Computed values

## BaMgH4 [Cmcm], electrons
r2SCAN + SOC results
Seebeck coefficient S at T = 300 K and doping concentration 1e+18 cm⁻³: -525 μV K⁻¹
Seebeck coefficient S at T = 300 K and doping concentration 1e+19 cm⁻³: -328 μV K⁻¹
Seebeck coefficient S at T = 300 K and doping concentration 1e+20 cm⁻³: -151 μV K⁻¹
Seebeck coefficient S at T = 300 K and doping concentration 1e+21 cm⁻³: -62 μV K⁻¹